DFT results

DFT-r2SCAN gives the (100) face of rock-salt TaC (space group Fm3̄m) an adsorption energy of whole NH3 in r2SCAN of -0.88 eV.